Simulation summary

DFT (PBEsol) predicts that the Ti-Ta-Ag-Al compound TiTaAgAl5 (P4/mmm) has a conventional cell volume of 128.2 Å³ and a number of atoms in the cell of 8.
DFT (PBEsol) predicts that the Ru-Rh-Co-Al compound RuRhCoAl (P3m1) has a conventional cell volume (4 atoms) of 51.68 Å³.